When hexagonal magnesium rhodium iridium germanide (Mg4RhIrGe2) (P-6m2) is calculated with r²SCAN, the partial DOS of Rh 4d states at EF per eV and Rh atom is 0.33, the partial DOS of Ir 5d states at EF per eV and Ir atom is 0.30, the partial DOS of Ge 4s states at EF per eV and Ge atom is 0.034 and the partial DOS of Ge 4p states at EF per eV and Ge atom is 0.35.